{"formula": "K2PaF7(10-1) surface", "sg": "C2/c", "case": "F termination above K, from the bulk band edges", "xc": "HSE06", "surface electron affinity (EA) [eV]": 3.11}